Computed values

crystal & symmetry & system & theory & remark & result \\
\hline
La4AuO4I3 & Amm2 & - & r2SCAN+rVV10 & - & electron occupation of the 5d subshell per lanthanum atom 1.3; centroid of the occupied La 5d PDOS (E$_{VBM}$ = 0) -2.65 eV; electron occupation of the 4f subshell per lanthanum atom 0.2; centroid of the occupied La 4f PDOS (E$_{VBM}$ = 0) -1.80 eV; electron occupation of the 5d subshell per gold atom 9.8; centroid of the occupied Au 5d PDOS (E$_{VBM}$ = 0) -1.69 eV \\
Ir4GeSi3 & Pm & - & DFT (r2SCAN) & - & volume-normalized absorption cross section of a small nanosphere in water (400–700 nm) 7.9 μm²/μm³; volume-normalized absorption cross section of a small nanosphere in water (700–1350 nm) 7.6 μm²/μm³ \\
(001)-oriented ZrMoN surface & P4/nmm & - & r2SCAN+rVV10 & - & surface formation energy 1.8 J/m^2 \\
amorphous lanthanum-aluminum-oxygen (20 at.% La, 20 at.% Al and 60 at.% O) & - & N$_{\mathrm{O}}$ & hybrid DFT (HSE06) & this method failed its lab check; a learned potential made the glass & site-to-site standard deviation of the ε(+1/0) transition level relative to the valence band maximum 0.56 eV; site-to-site standard deviation of the ε(0/-1) transition level relative to the valence band maximum 0.17 eV; site-to-site standard deviation of the ε(+1/-1) transition level relative to the valence band maximum 0.25 eV \\
CaCu$_{2}$S$_{2}$ & Pnma & - & r2SCAN with spin–orbit coupling & - & valence-band spin splitting Δ$_{v}$ 0.00 meV; valence-band linear Rashba/Dresselhaus spin-splitting coefficient 0.00 eV Å; conduction-band spin splitting Δ$_{c}$ 0.00 meV; SOC-induced spin-splitting parameter α (conduction band) 0.00 eV Å \\
amorphous Hf$_{0.52}$Si$_{0.32}$La$_{0.16}$O$_{1.92}$ & - & - & r2SCAN+rVV10 & a learned potential made the glass & optical dielectric constant 3.62; ε$_{static}$ 14.3 \\
BaPd2SnP & P4/nmm & - & DFT (r2SCAN) & - & main component V$_{zz}$ of the EFG tensor at Ba 3.62 ×10²¹ V/m²; barium electric field gradient (EFG) asymmetry parameter 0.00; unsigned quadrupole coupling constant (QCC) of Ba 20.6 MHz; highest nuclear quadrupole resonance frequency of barium 10.3 MHz; main component V$_{zz}$ of the EFG tensor at Sn -15.5 ×10²¹ V/m²; tin electric field gradient (EFG) asymmetry parameter 0.00 \\
Sr$_{3}$Sn$_{5}$ & Cmcm & - & DFT (r2SCAN) & - & elastic modulus c$_{11}$ 61.4 GPa; elastic modulus c$_{12}$ 23.0 GPa; elastic modulus c$_{13}$ 19.8 GPa; elastic modulus c$_{22}$ 63.9 GPa; elastic modulus c$_{23}$ 18.0 GPa; elastic modulus c$_{33}$ 74.9 GPa \\
Y$_{2}$Si$_{2}$O$_{7}$ & P2$_{1}$/m & electrons & r2SCAN with spin–orbit coupling & - & S at carrier concentration 1e+18 cm⁻³ and T = 600 K -534 μV/K; S at carrier concentration 1e+19 cm⁻³ and T = 600 K -338 μV/K; S at carrier concentration 1e+20 cm⁻³ and T = 600 K -157 μV/K; S at carrier concentration 1e+21 cm⁻³ and T = 600 K -54 μV/K \\
AgInSeTe & R3m & - & r2SCAN+D3(BJ) & doubtful: it includes the strain energy of another functional's geometry & E$_{f}$ -0.4 eV per atom \\
CaPbSeO$_{6}$ & P312 & - & DFT (LDA) & without LO-TO splitting & ω$_{max}$(Γ) 656 1/cm \\
CaMgGe2O6 & C2/c & electrons & r2SCAN with spin–orbit coupling & - & S at carrier concentration 1e+18 cm⁻³ and T = 900 K -522 μV/K; S at carrier concentration 1e+19 cm⁻³ and T = 900 K -325 μV/K; S at carrier concentration 1e+20 cm⁻³ and T = 900 K -146 μV/K \\
Bi$_{2}$MgTiO$_{6}$ & R3 & - & DFT (r2SCAN) & - & maximum squared thickness-shear coupling factor 58.5 %; highest e$_{31}$,f under substrate clamping 6.57 C/m²; energy-harvesting figure of merit FOM_max 59.0 GPa \\
Ba3Pa2As2O5 & I4/mmm & - & hybrid DFT (HSE06) & - & calculated direct band gap 1.54 eV; calculated band gap including spin-orbit coupling 1.24 eV; calculated spin-orbit-corrected direct band-gap energy 1.28 eV \\
CaCoC$_{2}$ & Amm2 & - & DFT (r2SCAN) & - & maximum local moment m$_{max}$ 1.07 μ_B; saturation magnetisation μ_0M_s 0.00 T; magnitude of the spin polarisation P at the Fermi energy 0.00 %; lowest energy among non-FM spin configurations, referenced to FM -15 meV per magnetic atom \\
TiAlSi$_{2}$C$_{3}$N & P3m1 & - & DFT (r2SCAN) & - & E$_{f}$ -0.6 eV per atom \\
RbLiLaBr5 & C2/c & - & r2SCAN+rVV10 & - & hull distance 83 meV per atom; cohesive energy 3.78 eV per atom; ρ$_{calc}$ 3.61 g/cc \\
Ru$_{2}$CoPt$_{4}$Cu & P4/mmm & - & DFT-PBEsol & - & E$_{f}$ 0.1 eV per atom \\
Ba2MnTaO6 & I4/mmm & - & r2SCAN+U & - & unsigned on-site spin magnetic moment (Mn, w/ SOC) 3.34 μ_B \\
CoNi$_{3}$Cu$_{2}$ & P$\bar{3}$m1 & - & DFT (r2SCAN) & - & shear modulus 81.7 GPa; tensile modulus 215 GPa; Poisson's ratio ν 0.32; ρ$_{calc}$ 9.19 g/cc; bulk modulus 195 GPa; universal elastic anisotropy (A$_{U}$) 1.2 \\
Pt$_{3}$Rb$_{2}$S$_{6}$U & Fmmm & - & DFT (r2SCAN) & - & hull distance 0.0 meV per atom; cohesive energy 4.64 eV per atom; ρ$_{calc}$ 6.46 g/cc; ΔH$_{f}$ (incl. SOC) -1.147 eV per atom \\
Fe$_{7}$NiN$_{2}$ & I4/mmm & - & DFT-PBEsol & doubtful: two programs disagree under PBEsol & average volume per atom 10 Å³ per atom \\
Lu$_{2}$O$_{2}$(O$_{2}$) & C2/m & temp. 300 K & DFT (r2SCAN) & - & cubic-to-harmonic force ratio in percent at classical thermal displacements 17; percent of heat-carrying phonon scattering due to four-phonon processes 3; wave-like tunneling share of κ$_{L}$ in percent 1 \\
Ba$_{3}$MgSb$_{2}$O$_{9}$ & P6$_{3}$/mmc & Va$_{\mathrm{Sb}}$ & DD-RSH-CAM & - & (1-/2+) level relative to the valence band maximum 2.73 eV; (1-/2+) level's depth below the conduction band minimum 3.72 eV; (2-/1-) level relative to the valence band maximum 3.75 eV; (2-/1-) level's depth below the conduction band minimum 2.70 eV \\